r2SCAN run on AuPbBi (P4/nmm) finished: net spin moment = 0.0 μB per atom
r2SCAN run on SrPd2Tl2 (No. 139) finished: net spin moment = 0.0 μB per atom
r2SCAN run on Cu2Se (P43212) finished: net spin moment = 0.0 μB per atom
r2SCAN+rVV10 run on LaCo3Ni2 (No. 191) (remark: the magnetic order is undecided) finished: net spin moment = 0.8 μB per atom